Computed values

r2SCAN predicts that Ce2Al2Sn (Cmcm) has an atomization energy per atom of 4.27 eV atom⁻¹, a density of states at the Fermi level of 0.66 per eV per atom, an unrenormalized Sommerfeld coefficient γ0 of 7.75 mJ/(mol K²), a density of 5.54 g/cc and an E_form (SOC) of -0.595 eV atom⁻¹.

r2SCAN predicts that Pd2O2F3 (C2/c) has a Cv (T = 50 K) of 17.5 J/(mol K), a Cv (T = 100 K) of 55.3 J/(mol K), a Cv (T = 200 K) of 110.6 J/(mol K), a Cv (T = 298 K) of 138.6 J/(mol K), a Cv (T = 600 K) of 163.8 J/(mol K) and a Cv (T = 1000 K) of 170.8 J/(mol K).

a learned potential, harmonic, on a structure that the potential relaxed and DFT didn't gives B5Ta3W2 (Cmcm) an upper-to-lower edge frequency ratio of the lowest phonon band gap (machine-learning potential, 1 if no gap) of 2.06, an EZP (ML potential) of 68.8 meV per atom and a vibrational entropy at 298 K from a machine-learning potential of 192 J/(mol K).

r2SCAN predicts that Fe2SnTi (P4/mmm) has an energy above the hull (EAH) of 106 meV per atom, an atomization energy per atom of 4.40 eV atom⁻¹, a density of states at the Fermi level of 0.54 per eV per atom, an unrenormalized Sommerfeld coefficient γ0 of 5.12 mJ/(mol K²), a density of 7.52 g/cc and an E_form (SOC) of -0.078 eV atom⁻¹.

PET-MAD, harmonic, at constant volume, on a structure that the potential relaxed and DFT didn't predicts that CuPtSe2 (P2_1/m) has a harmonic heat capacity at 298 K by a learned potential of 94.8 J/(mol K).

r2SCAN gives CuMg8 (I4/mmm) an energy above the hull (EAH) of 69 meV per atom, an atomization energy per atom of 1.92 eV atom⁻¹, a density of states at the Fermi level of 0.39 per eV per atom, an unrenormalized Sommerfeld coefficient γ0 of 8.37 mJ/(mol K²) and a density of 2.30 g/cc.

r2SCAN gives CuPd6Sc (Fm-3m) an energy above the hull (EAH) of 55 meV per atom, an atomization energy per atom of 4.50 eV atom⁻¹, a density of states at the Fermi level of 0.81 per eV per atom, an unrenormalized Sommerfeld coefficient γ0 of 15.20 mJ/(mol K²) and a density of 10.36 g/cc.

r2SCAN predicts that Fe3IrTa2 (P6_3/mmc) has an energy above the hull (EAH) of 51 meV per atom, an atomization energy per atom of 6.41 eV atom⁻¹, a density of states at the Fermi level of 0.82 per eV per atom, an unrenormalized Sommerfeld coefficient γ0 of 11.58 mJ/(mol K²), a density of 14.16 g/cc and an E_form (SOC) of -0.252 eV atom⁻¹.

r2SCAN predicts that C2FeSc (P4/nmm) has an energy above the hull (EAH) of 39 meV per atom, an atomization energy per atom of 6.27 eV atom⁻¹, a density of states at the Fermi level of 0.27 per eV per atom, an unrenormalized Sommerfeld coefficient γ0 of 2.56 mJ/(mol K²) and a density of 5.00 g/cc.

PBEsol+DMFT gives NbW4 (C2/m) a coefficient of the T-linear term in the electronic heat capacity of 4.560 mJ/(mol K²).

PBEsol+DMFT predicts that Hf3TiCN3 (Pmm2) has a coefficient of the T-linear term in the electronic heat capacity of 6.408 mJ/(mol K²).

PBEsol+DMFT gives molybdenum(IV) selenide (MoSe2) (C2/m) (under 2 GPa) a coefficient of the T-linear term in the electronic heat capacity of 1.647 mJ/(mol K²).

r2SCAN+rVV10 gives Nb2Se8Te (I422) an energy above the hull (EAH) of 3 meV per atom, an atomization energy per atom of 4.01 eV atom⁻¹, a density of states at the Fermi level of 0.11 per eV per atom, an unrenormalized Sommerfeld coefficient γ0 of 2.8 mJ/(mol K²), a density of 5.43 g/cc and an E_form (SOC) of -0.584 eV atom⁻¹.

r2SCAN gives AuCaGa6 (P4/mmm) an energy above the hull (EAH) of 8 meV per atom, an atomization energy per atom of 3.16 eV atom⁻¹, a density of states at the Fermi level of 0.27 per eV per atom, an unrenormalized Sommerfeld coefficient γ0 of 5.12 mJ/(mol K²), a density of 6.98 g/cc and an E_form (SOC) of -0.356 eV atom⁻¹.

PBEsol+DMFT gives CoSi4Ti (R-3m) a coefficient of the T-linear term in the electronic heat capacity of 4.764 mJ/(mol K²).

r2SCAN+rVV10, harmonic predicts that AgKSe2 (P4/mbm) (element: Ag) has an upper-to-lower edge frequency ratio of the lowest phonon band gap (r2SCAN, 1 if no gap) of 1.33, a DFT-r2SCAN zero point energy of 23.2 meV per atom, a S_vib(298 K, r2SCAN) of 167.2 J/(mol K), a centroid of the Ag-projected phonon DOS calculated with r2SCAN of 137 cm-1, an average spring constant of silver atoms at the r2SCAN level with a dispersion correction of 167 N/m and a single-axis r.m.s. atomic displacement √⟨u²⟩ of Ag at T = 0 K (r2SCAN meta-GGA) of 0.044 Å.

r2SCAN predicts that YMg2Cu3 (P63/mmc) has an energy above the hull (EAH) of 64 meV per atom, an atomization energy per atom of 3.33 eV atom⁻¹, a density of states at the Fermi level of 0.50 per eV per atom, an unrenormalized Sommerfeld coefficient γ0 of 7.02 mJ/(mol K²) and a density of 5.17 g/cc.

r2SCAN gives Au3MgY2 (P-3m1) an energy above the hull (EAH) of 25 meV per atom, an atomization energy per atom of 4.21 eV atom⁻¹, a density of states at the Fermi level of 0.49 per eV per atom, an unrenormalized Sommerfeld coefficient γ0 of 6.90 mJ/(mol K²), a density of 10.23 g/cc and an E_form (SOC) of -0.860 eV atom⁻¹.

r2SCAN gives Zr2Mn3Si (P63/mmc) an energy above the hull (EAH) of 68 meV per atom, an atomization energy per atom of 4.69 eV atom⁻¹, a density of states at the Fermi level of 0.62 per eV per atom, an unrenormalized Sommerfeld coefficient γ0 of 8.82 mJ/(mol K²) and a density of 6.39 g/cc.

r2SCAN predicts that MgZr3Tc2 (P4/mmm) has an energy above the hull (EAH) of 0.0 meV per atom, an atomization energy per atom of 5.51 eV atom⁻¹, a density of states at the Fermi level of 0.64 per eV per atom, an unrenormalized Sommerfeld coefficient γ0 of 9.00 mJ/(mol K²) and a density of 7.02 g/cc.

r2SCAN predicts that Ga2In5Mg2 (P-1) has an energy above the hull (EAH) of 83 meV per atom, an atomization energy per atom of 2.36 eV atom⁻¹, a density of states at the Fermi level of 0.40 per eV per atom, an unrenormalized Sommerfeld coefficient γ0 of 8.46 mJ/(mol K²) and a density of 5.92 g/cc.

r2SCAN+U predicts that Ag3F7Mn (Cm) has an entropy of lattice vibrations at 50 K of 51 J/(mol K), an entropy of lattice vibrations at 100 K of 129 J/(mol K), an entropy of lattice vibrations at 200 K of 260 J/(mol K), an entropy of lattice vibrations at 298 K of 353 J/(mol K), an entropy of lattice vibrations at 600 K of 534 J/(mol K) and an entropy of lattice vibrations at 1000 K of 671 J/(mol K).

PBEsol+DMFT predicts that the (100) surface of CoCuPt (I4mm) (4.0 Å slab) has a coefficient of the T-linear term in the electronic heat capacity of 93.42 mJ/(mol K²).

r2SCAN predicts that AlPt2Zr (Pnma) has an energy above the hull (EAH) of 102 meV per atom, an atomization energy per atom of 6.30 eV atom⁻¹, a density of states at the Fermi level of 0.32 per eV per atom, an unrenormalized Sommerfeld coefficient γ0 of 3.04 mJ/(mol K²), a density of 12.57 g/cc and an E_form (SOC) of -1.120 eV atom⁻¹.